Calculated properties

Crystal & Symmetry & Case & Functional & 50% quantile of the κ$_L$-weighted phonon frequency distribution [cm⁻¹] & 90% quantile of the κ$_L$-weighted phonon frequency distribution [cm⁻¹] \\
\hline
Fe3(BO3)2 & Pnnm & at 600 K & r2SCAN+U & 79 & 328 \\
tetragonal AgGaSnS$_4$ & I$\bar{4}$ & at 300 K & r2SCAN+rVV10 & 31 & 78 \\
monoclinic ordered In$_{0.5}$Ga$_{1.5}$O$_3$ & Cm & at 300 K & r²SCAN & 71 & 214 \\
tetragonal GaCrSnO$_6$ & P4$_2$nm & at 300 K & r2SCAN+U & 87 & 230 \\
rhombohedral ordered CdSe$_{0.2}$S$_{0.8}$ & R3m & at 300 K & r2SCAN+rVV10 & 33 & 72 \\
La2Ta2O7F2 & C2/m & at 300 K & r²SCAN & 66 & 246 \\
hexagonal Na$_6$MnS$_4$ & P6$_3$mc & at 300 K & r²SCAN & 43 & 140 \\
rhombohedral BaBi$_3$Fe$_3$TiO$_{12}$ & R3 & at 300 K & r2SCAN+U & 39 & 165 \\
monoclinic Na$_2$Ba$_2$B$_{10}$O$_{17}$(OH)$_2$ & C2 & at 600 K & r²SCAN & 67 & 553 \\
orthorhombic Sr$_2$PbO$_4$ & Pbam & at 300 K & r²SCAN & 52 & 143 \\
trigonal Te & P3121 & at 600 K & r2SCAN+rVV10 & 28 & 53 \\
orthorhombic ordered BaSe$_{0.8}$S$_{0.2}$ & Immm & at 600 K & r2SCAN+rVV10 & 44 & 89 \\
Y2O3 & R-3c & at 600 K & r²SCAN & 71 & 191 \\
RuScBa$_{2}$O$_{6}$ & Fm$\bar{3}$m & absolute temperature 600 K & r²SCAN & 59 & 240 \\
orthorhombic Rb$_2$CuTaS$_4$ & Fddd & at 300 K & r2SCAN+rVV10 & 35 & 99 \\
kesterite Cu$_2$ZnSnSe$_4$ & I$\bar{4}$ & at 300 K & r²SCAN & 26 & 69 \\